Computed values

[r2SCAN] FeCr14V (Cmmm): E_hull = 59 meV atom⁻¹, cohesive energy per atom = 3.59 eV per atom, density of states at the Fermi energy = 0.26 per eV per atom, band-structure Sommerfeld coefficient γ_band = 9.6 mJ/(mol K²), crystal density = 6.70 g cm⁻³
[r2SCAN] SnAu7Ca2 (P-4m2): E_hull = 45 meV atom⁻¹, cohesive energy per atom = 3.62 eV per atom, density of states at the Fermi energy = 0.33 per eV per atom, band-structure Sommerfeld coefficient γ_band = 7.8 mJ/(mol K²), crystal density = 12.02 g cm⁻³, formation energy per atom including spin-orbit coupling = -0.487 eV per atom
[r2SCAN] ZnPt12Rh3 (P4/mmm): E_hull = 12 meV atom⁻¹, cohesive energy per atom = 5.48 eV per atom, density of states at the Fermi energy = 1.22 per eV per atom, band-structure Sommerfeld coefficient γ_band = 45.9 mJ/(mol K²), crystal density = 18.9 g cm⁻³, formation energy per atom including spin-orbit coupling = -0.105 eV per atom
[r2SCAN] In2Ni4Y2La (C2/m): E_hull = 66 meV atom⁻¹, cohesive energy per atom = 4.39 eV per atom, density of states at the Fermi energy = 0.71 per eV per atom, band-structure Sommerfeld coefficient γ_band = 15.12 mJ/(mol K²), crystal density = 7.19 g cm⁻³
[r2SCAN] Ga6Zn2Ca (P4/mmm): E_hull = 157 meV atom⁻¹, cohesive energy per atom = 2.54 eV per atom, density of states at the Fermi energy = 0.42 per eV per atom, band-structure Sommerfeld coefficient γ_band = 9.00 mJ/(mol K²), crystal density = 5.90 g cm⁻³
[r2SCAN] Ag2Au4Zn5 (P2/m): E_hull = 56 meV atom⁻¹, cohesive energy per atom = 2.57 eV per atom, density of states at the Fermi energy = 0.24 per eV per atom, band-structure Sommerfeld coefficient γ_band = 6.3 mJ/(mol K²), crystal density = 12.22 g cm⁻³, formation energy per atom including spin-orbit coupling = -0.139 eV per atom
[r2SCAN] Rh2RuTa3 (Imma): E_hull = 65 meV atom⁻¹, cohesive energy per atom = 7.27 eV per atom, density of states at the Fermi energy = 0.84 per eV per atom, band-structure Sommerfeld coefficient γ_band = 11.88 mJ/(mol K²), crystal density = 14.99 g cm⁻³, formation energy per atom including spin-orbit coupling = -0.433 eV per atom
[r2SCAN+rVV10] TiHf2Te6 (C2/m): E_hull = 21 meV atom⁻¹, cohesive energy per atom = 4.61 eV per atom, density of states at the Fermi energy = 0.27 per eV per atom, band-structure Sommerfeld coefficient γ_band = 5.67 mJ/(mol K²), crystal density = 7.06 g cm⁻³, formation energy per atom including spin-orbit coupling = -0.907 eV per atom
[r2SCAN] RhCo2Mo (Cmcm): E_hull = 70 meV atom⁻¹, cohesive energy per atom = 5.16 eV per atom, density of states at the Fermi energy = 0.54 per eV per atom, band-structure Sommerfeld coefficient γ_band = 5.04 mJ/(mol K²), crystal density = 10.53 g cm⁻³
[r2SCAN] V3FeS6 (R-3): E_hull = 49 meV atom⁻¹, cohesive energy per atom = 4.66 eV per atom, density of states at the Fermi energy = 0.58 per eV per atom, band-structure Sommerfeld coefficient γ_band = 13.8 mJ/(mol K²), crystal density = 3.86 g cm⁻³
[r2SCAN] Au4Ba2Ge5 (Fmmm): E_hull = 135 meV atom⁻¹, cohesive energy per atom = 3.73 eV per atom, density of states at the Fermi energy = 0.50 per eV per atom, band-structure Sommerfeld coefficient γ_band = 13.0 mJ/(mol K²), crystal density = 9.27 g cm⁻³, formation energy per atom including spin-orbit coupling = -0.365 eV per atom
[r2SCAN] Ir6FeTi5 (Immm): E_hull = 0.0 meV atom⁻¹, cohesive energy per atom = 6.77 eV per atom, density of states at the Fermi energy = 0.45 per eV per atom, band-structure Sommerfeld coefficient γ_band = 12.8 mJ/(mol K²), crystal density = 13.71 g cm⁻³, formation energy per atom including spin-orbit coupling = -0.856 eV per atom
[r2SCAN] Rh5SrAs2 (Immm): E_hull = 28 meV atom⁻¹, cohesive energy per atom = 4.90 eV per atom, density of states at the Fermi energy = 0.51 per eV per atom, band-structure Sommerfeld coefficient γ_band = 9.68 mJ/(mol K²), crystal density = 9.27 g cm⁻³
[r2SCAN] RhNi8Co2 (C2/m): E_hull = 11 meV atom⁻¹, cohesive energy per atom = 4.74 eV per atom, density of states at the Fermi energy = 0.94 per eV per atom, band-structure Sommerfeld coefficient γ_band = 24.3 mJ/(mol K²), crystal density = 9.55 g cm⁻³
[r2SCAN] Nb2S3 (P2_1/m): E_hull = 80 meV atom⁻¹, cohesive energy per atom = 5.61 eV per atom, density of states at the Fermi energy = 0.43 per eV per atom, band-structure Sommerfeld coefficient γ_band = 5.05 mJ/(mol K²), crystal density = 5.14 g cm⁻³; vs lab value: Nb2S3 (phase not stated): density = 6 g/cm³ (x-ray)
[r2SCAN] InPt2Se3 (P-3m1): E_hull = 13 meV atom⁻¹, cohesive energy per atom = 4.07 eV per atom, density of states at the Fermi energy = 0.23 per eV per atom, band-structure Sommerfeld coefficient γ_band = 3.30 mJ/(mol K²), crystal density = 9.47 g cm⁻³, formation energy per atom including spin-orbit coupling = -0.500 eV per atom
[r2SCAN] Pd2Ni2ZrHf2Sb4 (Pm): E_hull = 130 meV atom⁻¹, cohesive energy per atom = 4.80 eV per atom, density of states at the Fermi energy = 0.25 per eV per atom, band-structure Sommerfeld coefficient γ_band = 6.4 mJ/(mol K²), crystal density = 9.64 g cm⁻³, formation energy per atom including spin-orbit coupling = -0.604 eV per atom
[r2SCAN] Pt6SnGe (P4/mmm): E_hull = 72 meV atom⁻¹, cohesive energy per atom = 5.45 eV per atom, density of states at the Fermi energy = 0.32 per eV per atom, band-structure Sommerfeld coefficient γ_band = 6.08 mJ/(mol K²), crystal density = 17.93 g cm⁻³, formation energy per atom including spin-orbit coupling = -0.260 eV per atom
[r2SCAN] SrAgIn2 (Cmcm): E_hull = 23 meV atom⁻¹, cohesive energy per atom = 2.81 eV per atom, density of states at the Fermi energy = 0.32 per eV per atom, band-structure Sommerfeld coefficient γ_band = 3.04 mJ/(mol K²), crystal density = 6.78 g cm⁻³
[r2SCAN] Mg3Ni7B2 (R-3m): E_hull = 0.0 meV atom⁻¹, cohesive energy per atom = 4.47 eV per atom, density of states at the Fermi energy = 0.44 per eV per atom, band-structure Sommerfeld coefficient γ_band = 12.5 mJ/(mol K²), crystal density = 6.02 g cm⁻³
[r2SCAN] FeRh2Al8 (Immm): E_hull = 43 meV atom⁻¹, cohesive energy per atom = 4.57 eV per atom, density of states at the Fermi energy = 0.17 per eV per atom, band-structure Sommerfeld coefficient γ_band = 4.5 mJ/(mol K²), crystal density = 4.95 g cm⁻³
[r2SCAN] Cd4LiAs3 (R-3m): E_hull = 48 meV atom⁻¹, cohesive energy per atom = 2.10 eV per atom, density of states at the Fermi energy = 0.003 per eV per atom, band-structure Sommerfeld coefficient γ_band = 0.056 mJ/(mol K²), crystal density = 6.05 g cm⁻³
[r2SCAN] Cu8O11N (Fmm2): E_hull = 50 meV atom⁻¹, cohesive energy per atom = 3.97 eV per atom, density of states at the Fermi energy = 0.13 per eV per atom, band-structure Sommerfeld coefficient γ_band = 6.0 mJ/(mol K²), crystal density = 5.52 g cm⁻³
[r2SCAN] SnAuMg2Sr (I4mm): E_hull = 47 meV atom⁻¹, cohesive energy per atom = 2.98 eV per atom, density of states at the Fermi energy = 0.41 per eV per atom, band-structure Sommerfeld coefficient γ_band = 4.80 mJ/(mol K²), crystal density = 5.84 g cm⁻³, formation energy per atom including spin-orbit coupling = -0.606 eV per atom